First-principles data

iron nickel arsenide Fe3NiAs4 (No. 11) / DFT (r2SCAN) / volume of the unit cell (16 atoms): 225.3 Å³
titanium indium germanide TiIn2Ge (No. 63) / DFT (r2SCAN) / volume of the conventional unit cell: 348.5 Å³ / number of atoms in the cell: 16 / volume per atom: 21.78 Å³
Ru2BSb (No. 4) / DFT (PBE) / unit cell volume (Z = 2): 122.7 Å³
rubidium sodium zinc fluoride Rb4NaZn3F12 (No. 229) / DFT (r2SCAN) / unit cell volume: 573.2 Å³ / number of atoms in the cell: 40
ordered LiGe0.5Si0.5O2 (No. 8) / DFT (r2SCAN) / unit cell volume (16 atoms): 238.1 Å³ / volume per atom: 14.88 Å³
platinum cobalt germanide Pt4Co2Ge3 (No. 38) / DFT (PBE) / volume of the unit cell: 263.0 Å³ / number of formula units Z: 2
PdPt3 intermetallic (No. 139) / MACE-MPA-0 (machine-learned potential) / unit cell volume: 124.4 Å³ / number of formula units Z: 2
KSO2Cl (No. 4) / DFT (r2SCAN) / cell volume: 231.2 Å³ / number of formula units Z: 2 / volume per atom: 23.12 Å³
Nb2IrCo3 intermetallic (No. 194) / MACE-MPA-0 (machine-learned potential) / conventional cell volume: 163.1 Å³ / number of formula units Z: 2
Cr5W2 (I4/mmm) / PET-OMat-S (machine-learned potential) / unit cell volume (14 atoms): 182.6 Å³
HfZrMoGa intermetallic (No. 99) / vdW-DF3-opt2 / unit cell volume (4 atoms): 72.80 Å³ / volume per atom: 18.20 Å³
ZrMoS4 (Cm) / GFN1-xTB (tight binding) (remark: doubtful: it relaxed to a cell whose proportions differ from the given one's by over 8%) / cell volume V (Z = 2): 232.6 Å³
lanthanum aluminum silicide LaAl2Si2 (No. 164) / DFT (r2SCAN) / unit cell volume (5 atoms): 108.7 Å³
ordered RbIBr0.5Cl0.5 (No. 8) / DFT (PBEsol) / volume of the unit cell: 504.6 Å³ / number of atoms in the cell: 12
magnesium manganese fluoride Mg2MnF6 (No. 162) / r2SCAN+U+rVV10 / cell volume V: 102.2 Å³ / number of formula units Z: 1
trigonal tellurium (No. 152) / PBE+D3(BJ) / volume of the unit cell: 96.74 Å³ / number of atoms in the cell: 3 / volume per atom: 32.25 Å³
cadmium cobalt fluoride CdCoF4 (No. 65) / DFT (PBEsol) / volume of the unit cell: 159.2 Å³ / number of formula units Z: 2
Sc2NiPtPd2ZnCd (I212121) / DFT (r2SCAN) / unit-cell volume (32 atoms): 509.4 Å³
sodium lithium telluride NaLiTe (No. 189) / N12 / volume of the conventional unit cell: 216.8 Å³ / number of formula units Z: 3
Cs2PdH2 (I4/mmm) / DFT (PBEsol) / unit cell volume (Z = 2): 254.7 Å³
Ta2Ag9Ni (P4/mmm) / DFT (PBEsol) / cell volume V: 197.6 Å³ / number of formula units Z: 1
indium gallium oxide In3GaO6 (No. 148) / r2SCAN+rVV10 / conventional cell volume (hexagonal axes): 726.0 Å³ / number of formula units Z: 6
Ga2Al3B3O12 (No. 14) / DFT (r2SCAN) / unit cell volume (80 atoms): 678.4 Å³
CuAlS2 (copper aluminium disulphide) (No. 194) / r2SCAN+D3(BJ)-ATM / cell volume (8 atoms): 146.2 Å³ / volume per atom: 18.27 Å³